Calculated properties

crystal	space group	functional	result
L12 Cu3Au	Pm-3m, no. 221	vdW-DF2	unit-cell volume (4 atoms) 60.40 Å³
NbRu7	Fmm2, no. 42	PET-MAD-S 1.6 (machine-learned potential)	unit-cell volume 448.3 Å³; number of formula units Z 4
Ba4MnP4	P42/nmc, no. 137	r2SCAN+rVV10	unit-cell volume 558.9 Å³; number of atoms in the cell 18
zinc-blende gallium(III) nitride	F-43m, no. 216	r2SCANh	unit-cell volume (8 atoms) 90.32 Å³
ordered Sn0.5Si0.5C2N4	P-43m, no. 215	r²SCAN	unit-cell volume (14 atoms) 338.3 Å³; volume per atom 24.17 Å³
ScInSe3	I-4m2, no. 119	GGA-PBEsol	unit-cell volume (10 atoms) 258.1 Å³
ordered Ta0.25Nb0.75S2	P2/m, no. 10	r²SCAN	unit-cell volume (12 atoms) 238.3 Å³
CdGe2O5	C2/c, no. 15	r²SCAN	unit-cell volume (Z = 4) 362.0 Å³
ordered Rb0.5Na0.5LiTe	P4mm, no. 99	r²SCAN	unit-cell volume (6 atoms) 183.3 Å³
Mo2WTiSi4	Pmm2	GGA-PBEsol	unit-cell volume (Z = 1) 115.7 Å³
ordered Hf0.5Zr0.5MnFeP2	C222, no. 21	TM	unit-cell volume (20 atoms) 252.5 Å³
MnCuAu6	C2/m, no. 12	r²SCAN	unit-cell volume (Z = 2) 264.8 Å³
LaNiZn	P-62m, no. 189	r²SCAN	unit-cell volume 177.2 Å³; number of atoms in the cell 9
YW4B	P21/c, no. 14	r²SCAN	unit-cell volume (Z = 8) 793.4 Å³
Rb2AgPS4	P-1, no. 2	r²SCAN	unit-cell volume (16 atoms) 442.9 Å³
TaMo3As4	Cmc21, no. 36	GGA-PBE	unit-cell volume (Z = 4) 539.0 Å³